First-principles data

At the DFT-HSE06 level, H_{i} in Tm6UO12 in R-3 (remark: further charges may be stable; 4f levels left out) shows a transition level ε(0/+1) measured from the VBM of 2.49 eV and a transition level ε(0/+1) measured down from the CBM of 1.23 eV.
According to r2SCAN with HSE06 band edges, Na_{Mg} in Na2MgSi5O12 clinopyroxene (remark: further charges may be stable) has a transition level ε(-1/0) measured from the VBM of 1.35 eV and a transition level ε(-1/0) measured down from the CBM of 5.65 eV.
At the DD-RSH-CAM level, In on Zn's site in 4H-ZnS in P63mc (site 2a at 0 0 0) (remark: further charges may be stable) shows a transition level ε(-1/+1) measured from the VBM of 3.69 eV and a transition level ε(-1/+1) measured down from the CBM of 0.44 eV.
According to r2SCAN+rVV10 with HSE06 band edges, Sn_{Bi} in bismuth pentafluoride (BiF5) in I4/m has a transition level ε(-1/0) measured from the VBM of 2.81 eV and a transition level ε(-1/0) measured down from the CBM of 1.31 eV.
According to r2SCAN+rVV10 with HSE06 band edges, Ge vacancy in Ge2TeSe in R3m (site 3a at 0 0 0.17) has a transition level ε(-1/0) measured from the VBM of 0.01 eV, a transition level ε(-1/0) measured down from the CBM of 0.44 eV, a transition level ε(-2/-1) measured from the VBM of 0.04 eV and a transition level ε(-2/-1) measured down from the CBM of 0.41 eV.
At the r2SCAN+rVV10 with HSE06 band edges level, V_{Zn} in ordered ZnTe0.5Se0.5 in Cm (2a site at (0, 0, 0)) (remark: further charges may be stable) shows a transition level ε(-2/0) measured from the VBM of 0.23 eV and a transition level ε(-2/0) measured down from the CBM of 1.88 eV.
At the r2SCAN with HSE06 band edges level, V_{Bi} in Sr4Bi2O9 in P2_1/c (site 2b, x/a = 0.5, y/b = 0, z/c = 0) (remark: further charges may be stable) shows a transition level ε(+2/+3) measured from the VBM of 1.15 eV, a transition level ε(+2/+3) measured down from the CBM of 1.21 eV, a transition level ε(0/+2) measured from the VBM of 1.23 eV, a transition level ε(0/+2) measured down from the CBM of 1.13 eV, a transition level ε(-1/0) measured from the VBM of 1.43 eV and a transition level ε(-1/0) measured down from the CBM of 0.93 eV.
According to r2SCAN+rVV10 with HSE06 band edges, Li_{Sr} in Ba3Sr3Sb2N2 in P6_3/mmc has a transition level ε(-1/0) measured from the VBM of 0.00 eV and a transition level ε(-1/0) measured down from the CBM of 1.34 eV.
At the r2SCAN+rVV10 with HSE06 band edges level, H_{i} in Sr5P8 in C2/m shows a transition level ε(-1/+1) measured from the VBM of 1.19 eV and a transition level ε(-1/+1) measured down from the CBM of 0.68 eV.
According to DFT-HSE06, Gd_{Sn} in tin monoxide (SnO) in Pmn2_1 (remark: 4f levels left out) has a transition level ε(0/+1) measured from the VBM of 2.04 eV and a transition level ε(0/+1) measured down from the CBM of 0.04 eV.
At the DFT-HSE06 level, V_{Zn} in Zn2BeO3 in Imm2 (remark: further charges may be stable) shows a transition level ε(-1/+2) measured from the VBM of 0.82 eV, a transition level ε(-1/+2) measured down from the CBM of 2.75 eV, a transition level ε(-2/-1) measured from the VBM of 1.35 eV and a transition level ε(-2/-1) measured down from the CBM of 2.22 eV.
According to r2SCAN with HSE06 band edges, Sn_{Sb} in valentinite (antimony trioxide) has a transition level ε(-1/0) measured from the VBM of 1.00 eV and a transition level ε(-1/0) measured down from the CBM of 2.20 eV.
According to r2SCAN with HSE06 band edges, H_{i} in BeZnGe2As4 in I-4 has a transition level ε(-1/+1) measured from the VBM of 0.84 eV and a transition level ε(-1/+1) measured down from the CBM of 0.46 eV.
At the DFT-HSE06 level, the V_{Zn}–Ga_{Zn} complex in IGZO (InGaZnO4) in P2/m (ordered mixed crystal) (remark: the host may rearrange around Ga_Zn–v_Zn(+2); a lower state of Ga_Zn–v_Zn(+2) may be missing) shows a transition level ε(-1/+2) measured from the VBM of 0.94 eV and a transition level ε(-1/+2) measured down from the CBM of 2.04 eV.
According to DFT-r2SCAN, the Mg_{Zr}–Cl_{O} complex in monoclinic zirconia in P2_1/c (remark: the host may rearrange around Cl_O–Mg_Zr(+1)) has a transition level ε(+1/+3) measured from the VBM of -0.11 eV and a transition level ε(-1/+1) measured from the VBM of 0.46 eV.
According to r2SCAN with HSE06 band edges, Li on Ca's site in CaZn3O4 in Cm has a transition level ε(-1/0) measured from the VBM of 1.23 eV and a transition level ε(-1/0) measured down from the CBM of 1.79 eV.
According to r2SCAN with HSE06 band edges, V_{S} in AgMg2InS4 in I-42m (remark: further charges may be stable) has a transition level ε(0/+2) measured from the VBM of 1.07 eV and a transition level ε(0/+2) measured down from the CBM of 1.75 eV.
According to r2SCAN with HSE06 band edges, Br_{S} in Sr2P2S6 in P2_1/c (4e (0.36, 0.5, 0.26)) has a transition level ε(0/+1) measured from the VBM of 2.13 eV, a transition level ε(0/+1) measured down from the CBM of 2.14 eV, a transition level ε(-1/0) measured from the VBM of 2.22 eV and a transition level ε(-1/0) measured down from the CBM of 2.05 eV.
At the DFT-HSE06 level, Cl_{O} in Sr6Al7O16F in I-42d (16e (0.07, 0.19, 0.31)) shows a transition level ε(0/+1) measured from the VBM of 4.06 eV, a transition level ε(0/+1) measured down from the CBM of 1.20 eV, a transition level ε(-1/0) measured from the VBM of 4.12 eV and a transition level ε(-1/0) measured down from the CBM of 1.15 eV.
According to DFT-HSE06, Cd_{Ag} in AgCdInSe3 in Cm has a transition level ε(0/+1) measured from the VBM of 0.73 eV and a transition level ε(0/+1) measured down from the CBM of 0.01 eV.
At the r2SCAN+rVV10 with HSE06 band edges level, Si_{As} in Ba3As14 in P2_1/c (4e (0.34, 0.72, 0.72)) (remark: further charges may be stable) shows a transition level ε(-1/+1) measured from the VBM of 0.49 eV and a transition level ε(-1/+1) measured down from the CBM of 1.27 eV.
At the DFT-HSE06 level, O vacancy in alpha-quartz GeO2 in P3121 shows a transition level ε(0/+2) measured from the VBM of 2.50 eV and a transition level ε(0/+2) measured down from the CBM of 2.97 eV.
At the r2SCAN with HSE06 band edges level, Au_{i} in ZnAu2F8 in P2_1/c shows a transition level ε(+1/+2) measured from the VBM of 0.77 eV, a transition level ε(+1/+2) measured down from the CBM of 3.15 eV, a transition level ε(0/+1) measured from the VBM of 2.73 eV, a transition level ε(0/+1) measured down from the CBM of 1.19 eV, a transition level ε(-1/0) measured from the VBM of 3.20 eV and a transition level ε(-1/0) measured down from the CBM of 0.72 eV.
According to r2SCAN+rVV10 with HSE06 band edges, V_{O} in BaBi2O4 in C2/m (lattice site 4i, frac. coords [0.34, 0, 0.58]) has a transition level ε(0/+2) measured from the VBM of 2.39 eV and a transition level ε(0/+2) measured down from the CBM of 1.33 eV.
At the DD-RSH-CAM level, C_{P} in CdInPSe in R3m shows a transition level ε(-1/0) measured from the VBM of 0.05 eV and a transition level ε(-1/0) measured down from the CBM of 1.51 eV.
At the r2SCAN with HSE06 band edges level, V_{Zn} in kesterite copper zinc germanium sulfide (remark: further charges may be stable) shows a transition level ε(-2/-1) measured from the VBM of 0.39 eV and a transition level ε(-2/-1) measured down from the CBM of 1.51 eV.
According to DD-RSH-CAM, interstitial H in SrTiO3 in R-3c (remark: By its imaginary polar vibration the perfect crystal would distort at 0 K, and these numbers are for the undistorted form) has a transition level ε(0/+1) measured from the VBM of 4.33 eV and a transition level ε(0/+1) measured down from the CBM of 0.00 eV.
According to r2SCAN with HSE06 band edges, Ge vacancy in Sr7GeN6 in Pbcn has a transition level ε(+3/+4) measured from the VBM of 0.52 eV, a transition level ε(+3/+4) measured down from the CBM of 1.63 eV, a transition level ε(+1/+3) measured from the VBM of 1.21 eV, a transition level ε(+1/+3) measured down from the CBM of 0.94 eV, a transition level ε(-4/-1) measured from the VBM of 1.75 eV and a transition level ε(-4/-1) measured down from the CBM of 0.40 eV.
According to r2SCAN with HSE06 band edges, Li_{Zn} in Li3Zn2SbO6 in C2/m (remark: further charges may be stable) has a transition level ε(-1/0) measured from the VBM of 1.04 eV and a transition level ε(-1/0) measured down from the CBM of 3.51 eV.
At the DFT-HSE06 level, interstitial H in β-Si3N4 in P63/m shows a transition level ε(-1/+1) measured from the VBM of 3.35 eV and a transition level ε(-1/+1) measured down from the CBM of 2.42 eV.
At the DFT-HSE06 level, O_{i} in Zr3O3N2 in Cmcm shows a transition level ε(-2/0) measured from the VBM of 1.88 eV and a transition level ε(-2/0) measured down from the CBM of 2.20 eV.
At the DFT-HSE06 level, the Mg_{Ga}–Cd_{Ga} complex in gallium phosphide (GaP) shows a transition level ε(-1/0) measured from the VBM of 0.07 eV, a transition level ε(-1/0) measured down from the CBM of 2.16 eV, a transition level ε(-2/-1) measured from the VBM of 0.48 eV and a transition level ε(-2/-1) measured down from the CBM of 1.76 eV.